Computed values

- BaHfAs2O8 (P-3): HSE06+BSE binding energy of the lowest direct exciton 1.142 eV, energy of the lowest bright exciton 4.956 eV, refractive index at 589 nm with excitons 1.864
- Ba3Ti2O7 (Fmm2): HSE06+BSE binding energy of the lowest direct exciton 0.485 eV, refractive index at 589 nm with excitons 2.307
- RbC (P-62m), lattice fixed to that of CsC: HSE06+BSE binding energy of the lowest direct exciton 1.443 eV, energy of the lowest bright exciton 3.604 eV, refractive index at 589 nm with excitons 1.815
- C2Br4S2 (P21/c): G0W0+BSE binding energy of the lowest direct exciton 1.250 eV, refractive index at 589 nm with excitons 2.132
- RbN3 (R-3m): G0W0+BSE binding energy of the lowest direct exciton 3.980 eV, energy of the lowest bright exciton 6.120 eV, refractive index at 589 nm with excitons 1.551
- AgSnGaF6 (P312): HSE06+BSE binding energy of the lowest direct exciton 1.700 eV, refractive index at 589 nm with excitons 1.794
- NaScAg2Cl6 (R3), at a pressure of 6 GPa: G0W0+BSE binding energy of the lowest direct exciton 1.090 eV, energy of the lowest bright exciton 4.890 eV, refractive index at 589 nm with excitons 1.867
- Sr6ZrO8 (Fm-3m): HSE06+BSE binding energy of the lowest direct exciton 0.626 eV, refractive index at 589 nm with excitons 1.973
- XeF2 (I4/mmm): HSE06+BSE binding energy of the lowest direct exciton 3.503 eV, energy of the lowest bright exciton 2.756 eV
- lutetium(III) fluoride (LuF3) (Pmmn), lattice fixed to that of LaF3: HSE06+BSE (remark: doubtful) binding energy of the lowest direct exciton 1.889 eV, energy of the lowest bright exciton 6.196 eV, refractive index at 589 nm with excitons 1.717 [measured: unstrained LuF3 (Pnma): refractive index = 1.525 (at 589 nm)]
- Cs2LiFeCl6 (Fm-3m): evGW+BSE (remark: not the ground state) binding energy of the lowest direct exciton 1.653 eV, energy of the lowest bright exciton 4.880 eV, refractive index at 589 nm with excitons 1.712
- ilmenite-type sodium metaniobate, -1% biaxial strain parallel to (0001): HSE06+BSE binding energy of the lowest direct exciton 1.275 eV, energy of the lowest bright exciton 4.606 eV, refractive index at 589 nm with excitons 2.116
- lithium calcium borate (LiCaBO3) (P-1): HSE06+BSE binding energy of the lowest direct exciton 0.954 eV, refractive index at 589 nm with excitons 1.745
- strontiofluorite (strontium difluoride), under +4.5% shear between [001] and [110]: HSE06+BSE binding energy of the lowest direct exciton 1.282 eV, energy of the lowest bright exciton 7.811 eV, refractive index at 589 nm with excitons 1.563 [measured: unstrained SrF2 (Fm-3m): refractive index = 1.44]
- YScAl2O6 (R-3): HSE06+BSE binding energy of the lowest direct exciton 1.127 eV, energy of the lowest bright exciton 5.758 eV, refractive index at 589 nm with excitons 1.957
- AgGeTaO5 (C2/c): HSE06+BSE binding energy of the lowest direct exciton 0.522 eV, refractive index at 589 nm with excitons 2.089
- HCl3 (P2_1/m): HSE06+BSE binding energy of the lowest direct exciton 2.801 eV, energy of the lowest bright exciton 2.735 eV
- FrAgSnCl2F4 (C2), +1.6% biaxial strain in the (001) plane: HSE06+BSE binding energy of the lowest direct exciton 2.136 eV
- NaHSe (Cc): HSE06+BSE binding energy of the lowest direct exciton 0.906 eV, energy of the lowest bright exciton 2.829 eV, refractive index at 589 nm with excitons 1.986
- CsH2PO4 (Fdd2): HSE06+BSE binding energy of the lowest direct exciton 1.292 eV, refractive index at 589 nm with excitons 1.573 [measured: CsH2PO4 (P21/m): refractive index = 1.508 (at 589 nm, least principal value, optical microscopy)]
- hexagonal boron nitride, +1.5% uniaxial deformation along [1-100], cell otherwise fixed: G0W0+BSE binding energy of the lowest direct exciton 0.841 eV, energy of the lowest bright exciton 5.690 eV, refractive index at 589 nm with excitons 2.121 [measured: unstrained BN (hBN, P63/mmc): exciton binding energy = 149 meV (single crystal, optical absorption and cathodoluminescence); unstrained BN (hexagonal, P63/mmc): refractive index = 1.8]
- ordered Al1.5Ga0.5O3 (Cm): HSE06+BSE binding energy of the lowest direct exciton 0.571 eV, energy of the lowest bright exciton 5.515 eV, refractive index at 589 nm with excitons 1.783
- Cs3SeO4F (P-43m), lattice fixed to that of Cs3TeO4F: HSE06+BSE binding energy of the lowest direct exciton 2.415 eV, refractive index at 589 nm with excitons 1.628
- cubic barium difluoride (Fm-3m), -1.6% biaxial strain parallel to (110): G0W0+BSE binding energy of the lowest direct exciton 1.239 eV, energy of the lowest bright exciton 8.716 eV, refractive index at 589 nm with excitons 1.584 [measured: unstrained BaF2 (Fm-3m): refractive index = 1.47 (at 800 nm)]